DFT results

TiVW (Imma) was studied in r2SCAN meta-GGA, where its real part of the dielectric function at 633 nm equals -0.41 and its imaginary permittivity ε″ at 633 nm equals 35.

Mo4Al (I4/m) was studied in r2SCAN meta-GGA, where its real part of the dielectric function at 633 nm equals 12 and its imaginary permittivity ε″ at 633 nm equals 40.

hexagonal close-packed lutetium was studied in r2SCAN meta-GGA, where its real part of the dielectric function at 633 nm equals 3.6 and its imaginary permittivity ε″ at 633 nm equals 17.

Sc4Rh3Ge (Pmmm) was studied in r2SCAN meta-GGA, where its real part of the dielectric function at 633 nm equals -4.0 and its imaginary permittivity ε″ at 633 nm equals 10.

Heusler Rh2MnSi was studied in r2SCAN meta-GGA, where its real part of the dielectric function at 633 nm equals 4.9 and its imaginary permittivity ε″ at 633 nm equals 16.

Ba2CuAuN (P4/mmm) was studied in r2SCAN+rVV10, where its real part of the dielectric function at 633 nm equals -1.2 and its imaginary permittivity ε″ at 633 nm equals 5.1.

Hf2MnRu (Fm-3m) was studied in r2SCAN meta-GGA, where its real part of the dielectric function at 633 nm equals 7.6 and its imaginary permittivity ε″ at 633 nm equals 18.

Within r2SCAN meta-GGA, Ba2Zr2O5 (P4/mmm) is found to have a real part of the dielectric function at 633 nm of 2.6 and an imaginary permittivity ε″ at 633 nm of 2.3.

LiYCuIn (F-43m) was studied in r2SCAN meta-GGA, where its real part of the dielectric function at 633 nm equals 6.4 and its imaginary permittivity ε″ at 633 nm equals 15.

Within r2SCAN meta-GGA, ScZr2Ru2 (Cmcm) is found to have a real part of the dielectric function at 633 nm of 2.5 and an imaginary permittivity ε″ at 633 nm of 23.

Ag5Bi (Cmmm) was studied in r2SCAN meta-GGA, where its real part of the dielectric function at 633 nm equals -14 and its imaginary permittivity ε″ at 633 nm equals 15.

CoZn4 (I4/mmm) was studied in r2SCAN meta-GGA, where its real part of the dielectric function at 633 nm equals -4.5 and its imaginary permittivity ε″ at 633 nm equals 23.